crystal & symmetry & theory & remark & result \\
\hline
BiPd3O6 & Cmmm & r2SCAN+rVV10 & - & total magnetic moment per formula unit 0.00 μB \\
tetragonal MgZrN$_2$ (magnesium zirconium nitride) & I4$_1$/amd, #141 & r²SCAN & - & magnetic moment per formula unit 0.00 μB \\
tetragonal intermetallic RuCoSnAl & P4mm, #99 & r²SCAN & another spin order may be lower & net magnetic moment 0.57 μB per formula unit \\
MgPdAu4Zn4 & R-3m & r²SCAN & - & magnetic moment per formula unit 0.00 μB \\
orthorhombic intermetallic K$_3$Ba$_2$CaBi$_3$ & Imm2, #44 & vdW-DF-cx & - & total magnetic moment 0.00 μB per formula unit \\
tetragonal intermetallic Pt$_2$CuAl & I4/mmm, #139 & r²SCAN & - & total magnetic moment 0.00 μB per formula unit \\
orthorhombic Co$_2$ZrO$_5$ (cobalt zirconium oxide) & Cmcm, #63 & r²SCAN & - & total spin moment per formula unit 0.01 μB \\
trigonal Mn$_2$Ga$_2$Se$_5$ (manganese gallium selenide) & P$\bar{3}$m1, #164 & rVV10 & not the ground state & total spin moment per formula unit 9.42 μB \\
monoclinic Hg$_2$I$_3$Cl & C2, #5 & HSE06+D3 & - & magnetic moment per formula unit 0.00 μB \\
trigonal Hf$_3$V$_2$Se$_6$Te$_4$ & P3m1, #156 & vdW-DF & another spin order may be lower & net moment per formula unit 2.30 μB \\
orthorhombic LiSc$_2$O$_3$ (lithium scandium oxide) & Cmmm, #65 & r²SCAN & - & net magnetic moment 0.00 μB/formula unit \\
monoclinic BeAlF$_5$ (beryllium aluminum fluoride) & C2/c, #15 & r²SCAN & - & total magnetic moment 0.00 μB/formula unit \\
trigonal MgNiO$_2$ (magnesium nickel oxide) & P$\bar{3}$m1, #164 & PBEsol+U & another spin order may be lower & total magnetic moment 2.0 μB/formula unit \\
C12A7 electride (Ca$_6$Al$_7$O$_{16}$) & - & r2SCAN+rVV10 & - & magnetic moment 0.00 μB/formula unit \\
hexagonal Sr$_3$TeS$_2$ & P6$_3$/mmc, #194 & r²SCAN & - & magnetic moment per formula unit 0.00 μB \\
InZr2AsTe2 & P-3m1 & r2SCAN+rVV10 & - & magnetic moment per formula unit 0.00 μB \\
orthorhombic Zr$_3$SiN & Cmcm, #63 & r2SCAN+rVV10 & - & total spin moment 0.00 μB per formula unit \\
monoclinic Ag$_2$SiS$_3$ & P2$_1$/c, #14 & r2SCAN+rVV10 & - & net magnetic moment 0.00 μB per formula unit \\
rhombohedral NiTiAs$_2$O$_6$ & R3, #146 & r2SCAN+rVV10 & - & magnetic moment per formula unit 0.00 μB \\
orthorhombic Ca$_2$CuSi$_3$ (calcium copper silicide) & Pmma, #51 & GGA-PBE & - & magnetic moment per formula unit 0.00 μB \\
rhombohedral PbSc$_2$Se$_4$ (lead scandium selenide) & R$\bar{3}$m, #166 & r²SCAN & - & total magnetization 0.00 μB per formula unit \\
orthorhombic CuAgCr$_2$Sn$_2$Se$_8$ & Imm2, #44 & r²SCAN & another spin order may be lower & total spin moment per formula unit 5.99 μB \\
TbAs & Fm-3m & r²SCAN & 4f moments left out & net magnetic moment 0.00 μB/formula unit \\
triclinic Cs$_8$Rb$_2$Hf$_5$O$_2$F$_{30}$ & P$\bar{1}$, #2 & r2SCAN+rVV10 & - & total magnetization 0.00 μB per formula unit \\